At the r2SCAN level, rhombohedral Zr2VCr2N5 in R3m (remark: doubtful: it includes the strain energy of another functional's geometry) shows a ΔEf of -1.27 eV atom⁻¹.